Computed values

Crystal, Space group, Functional, Remark, Result
Li2MnSn3O8, R-3m, r2SCAN+U, -, mean spins with what they induce (Mn) 5 μB
LiMnF₄·H₂O, "Pnma, orthorhombic", r2SCAN+U, -, mean spins with what they induce (Mn) 4 μB
Sr₂YWO₆ (strontium yttrium tungsten oxide), "P2₁/c, monoclinic", r2SCAN+U, -, mean spins with what they induce (W) 1 μB
Ba₂MnO₄ (barium manganese oxide), "Pnma, orthorhombic", r2SCAN+U, -, mean spins with what they induce (Mn) 3 μB
RbCoRhS₃ (rubidium cobalt rhodium sulfide), "P2₁/m, monoclinic", DFT (r2SCAN), "With all its spins parallel, the crystal lies 53 meV per spin above this order in r2SCAN, which is far more than in the model. So its spins don't follow the model, and none of these values can be relied on", mean spins with what they induce (Co) 2.7 μB
C₁₀H₁₄Cl₂CoN₂O₂, "P-1, triclinic", r2SCAN+rVV10, -, mean spins with what they induce (Co) 3 μB
SrMg₁₄NiO₁₆ (strontium magnesium nickel oxide), "Pmmm, orthorhombic", DFT (r2SCAN), -, mean spins with what they induce (Ni) 1.93 μB
Eu-Zn compound EuZn₂, "Imma, orthorhombic", r2SCAN+U, -, mean spins with what they induce (Eu) 7.37 μB
CrMoO₄ (chromium molybdenum oxide), "I4₁md, tetragonal", r2SCAN+U, -, mean spins with what they induce (Cr) 3 μB; mean spins with what they induce (Mo) 1 μB
TiMnP (titanium manganese phosphide), "Pnma, orthorhombic", DFT (r2SCAN), -, mean spins with what they induce (Mn) 2.02 μB
Pb₄FeSb₆S₁₄, "P2₁/c, monoclinic", DFT (r2SCAN), -, mean spins with what they induce (Fe) 4 μB
Ba₄Sm₂Cu₂O₉ (barium samarium copper oxide), "P-4n2, tetragonal", DFT (r2SCAN), -, mean spins with what they induce (Cu) 0.67 μB
Tl₃MgNi₂F₉ (thallium magnesium nickel fluoride), "P-3m1, trigonal", r2SCAN+U, -, mean spins with what they induce (Ni) 2 μB
Y₂CuTiS₅ (yttrium copper titanium sulfide), "Cmc2₁, orthorhombic", DFT (r2SCAN), -, mean spins with what they induce (Ti) 0.78 μB
CsTi2Cl7, P21/m, r2SCAN+U+rVV10, -, mean spins with what they induce (Ti) 1 μB
V-Cr-Ga compound V₂CrGa, "P4/mmm, tetragonal", DFT (r2SCAN), "The state that began with all its spins parallel has lost its moments, and lies 36 meV per spin above this order in r2SCAN, which is far less than parallel spins do in the model. So its spins don't follow the model, and none of these values can be relied on", mean spins with what they induce (V) 1.81 μB; mean spins with what they induce (Cr) 1.51 μB
manganese(III) fluoride (MnF₃), "C2/c, monoclinic", r2SCAN+U, -, mean spins with what they induce (Mn) 4 μB
Ba₂CaCr₂O₆ (barium calcium chromium oxide), "I4/mmm, tetragonal", r2SCAN+U, -, mean spins with what they induce (Cr) 3 μB
NaVO2, C2/m, DFT (r2SCAN), -, mean spins with what they induce (V) 1.89 μB
Na₃TcCl₇ (sodium technetium chloride), "Cm, monoclinic", r2SCAN+rVV10, -, mean spins with what they induce (Tc) 3 μB
NaTlMnBr₆ (sodium thallium manganese bromide), "P312, trigonal", r2SCAN+U+rVV10, -, mean spins with what they induce (Mn) 5 μB